First-principles data

Within r2SCAN+rVV10, Al2Ge2O7(11-1) (C2/c) with a Pt(111) (Fm-3m) overlayer (remark: this method failed a lab check: work of separation) is found to have a W_sep of 0.879 J m-2. Within r2SCAN+rVV10, Ir(111) (Fm-3m) with a Nb(110) (Im-3m) overlayer, lattice match 2 is found to have a W_sep of 5.95 J m-2, a minimum interfacial distance of 2.50 Å and a work function difference (Nb minus Ir) of -0.909 eV. Within r2SCAN+rVV10, Sr(0001) (P63/mmc) with a WN(0001) (P-6m2) overlayer is found to have a W_sep of 4.04 J m-2, a minimum interfacial distance of 2.28 Å and a work function difference (WN minus Sr) of 4.30 eV. Within r2SCAN+rVV10, I-42d AgInS2(101) on I-42d ZnSnP2(101), fit 2 is found to have a W_sep of 1.12 J m-2, a minimum distance across the interface of 2.25 Å and a potential energy step across the interfacial dipole layer of 0.68 eV. Within r2SCAN+rVV10, P21212 Pd7Se4(100) on I4/mmm MoSi2(001) is found to have a W_sep of 2.91 J m-2, a minimum interfacial distance of 2.25 Å and a work function difference (Pd7Se4 minus MoSi2) of 0.200 eV. Within r2SCAN+rVV10, Fm-3m RbCl(110) on Fd-3m Si(110), fit 2 is found to have a W_sep of 0.382 J m-2, a minimum interfacial distance of 2.26 Å and a dipole potential step across the interface of -2.49 eV. Within r2SCAN+rVV10, CaF2(110) (Fm-3m) with a Sr3BiN(110) (Pm-3m) overlayer is found to have a W_sep of 0.69 J m-2, a minimum interfacial distance of 2.48 Å and a dipole potential step across the interface of 0.24 eV. Within r2SCAN+rVV10, NbSb2(20-1) (C2/m) with a PtSi(011) (Pnma) overlayer is found to have a W_sep of 1.63 J m-2, a minimum interfacial distance of 2.53 Å and a work function difference (PtSi minus NbSb2) of 0.202 eV.